Calculations on a boron-on-selenium antisite defect (B_Se) in hexagonal B6BrCs3H12Se4 (P63mc) with DD-RSH-CAM yield an E(3-/2-) - E_VBM of 7.09 eV and an E_CBM - E(3-/2-) of 0.04 eV.

With r²SCAN+rVV10 with HSE06 band edges, we obtain for substitutional tin on the indium site (Sn_In) in monoclinic InNa3Se6Tm2 (C2/m) (remark: 4f levels left out) an E(0/+) - E_VBM of 1.13 eV, an E_CBM - E(0/+) of 1.07 eV, an E(-/0) - E_VBM of 1.27 eV and an E_CBM - E(-/0) of 0.94 eV.

With DD-RSH-CAM, we obtain for substitutional nickel on the zinc site (Ni_Zn) in tetragonal AgAlS4Zn2 (I-42m) an E(-/0) - E_VBM of 3.74 eV and an E_CBM - E(-/0) of 0.06 eV.

Calculations on substitutional phosphorus on the carbon site (P_C) in orthorhombic B13C2Li (Imma) with DD-RSH-CAM yield an E(0/+) - E_VBM of 1.47 eV, an E_CBM - E(0/+) of 2.16 eV, an E(-/0) - E_VBM of 1.67 eV and an E_CBM - E(-/0) of 1.95 eV.

With r²SCAN with HSE06 band edges, we obtain for substitutional fluorine on the oxygen site (F_O) in huntite-type Al3B4HoO12 (9e (0.85, 0, 0.5)) (remark: 4f levels left out) an E(0/+) - E_VBM of 5.72 eV, an E_CBM - E(0/+) of 1.80 eV, an E(-/0) - E_VBM of 5.73 eV and an E_CBM - E(-/0) of 1.80 eV.

Calculations on substitutional fluorine on the sulfur site (F_S) in cubic CdS (F-43m) with r²SCAN with HSE06 band edges (remark: further charges may be stable) yield an E(0/+) - E_VBM of 2.08 eV and an E_CBM - E(0/+) of 0.03 eV. When CdS (P63mc) is measured, the defect level below the conduction band is 35.1 meV, or 0.0351 eV (for F, donor, S site) and the defect level below the conduction band is 35 meV, or 0.035 eV (for F, donor, anion site).

With r²SCAN+rVV10 with HSE06 band edges, we obtain for substitutional chromium on the indium site (Cr_In) in orthorhombic Ba2InSbSe5 (Cmc21) (remark: further charges may be stable; By its imaginary polar vibration the perfect crystal would distort at 0 K, and these numbers are for the undistorted form) an E(0/+) - E_VBM of 0.48 eV, an E_CBM - E(0/+) of 0.99 eV, an E(-/0) - E_VBM of 0.71 eV, an E_CBM - E(-/0) of 0.77 eV, an E(2-/-) - E_VBM of 1.29 eV and an E_CBM - E(2-/-) of 0.19 eV.

Calculations on substitutional arsenic on the aluminum site (As_Al) in a-Al2HfO5 (site-averaged) with HSE06 hybrid DFT (remark: this method failed its lab check; a learned potential made the glass) yield an E(+/2+) - E_VBM of 2.80 eV, an E_CBM - E(+/2+) of 2.93 eV, an E(0/+) - E_VBM of 1.65 eV, an E_CBM - E(0/+) of 4.08 eV, an E(-/0) - E_VBM of 4.30 eV and an E_CBM - E(-/0) of 1.43 eV.

With HSE06 hybrid DFT, we obtain for the vacancy-oxygen pair (Va_Ga–O_N) in wurtzite GaN (P63mc) an E(0/+) - E_VBM of 0.85 eV, an E_CBM - E(0/+) of 2.35 eV, an E(-/0) - E_VBM of 1.43 eV, an E_CBM - E(-/0) of 1.77 eV, an E(2-/-) - E_VBM of 1.84 eV and an E_CBM - E(2-/-) of 1.35 eV.

Calculations on substitutional lanthanum on the hafnium site (La_Hf) in baddeleyite-type HfO2 with r²SCAN with HSE06 band edges yield an E(-/0) - E_VBM of 0.79 eV and an E_CBM - E(-/0) of 4.90 eV.

With HSE06 hybrid DFT, we obtain for the oxygen-hydrogen pair (O_i–H_i) in monoclinic O2Zr an E(-/+) - E_VBM of 2.07 eV, an E_CBM - E(-/+) of 3.14 eV, an E(3-/-) - E_VBM of 4.59 eV and an E_CBM - E(3-/-) of 0.62 eV.

Calculations on interstitial calcium (Ca_i) in anti-Ruddlesden-Popper Ca4OSb2 (I4/mmm) with r²SCAN+rVV10 with HSE06 band edges (remark: further charges may be stable) yield an E(+/2+) - E_VBM of 1.51 eV, an E_CBM - E(+/2+) of 0.03 eV, an E(0/+) - E_VBM of 1.53 eV and an E_CBM - E(0/+) of 0.01 eV.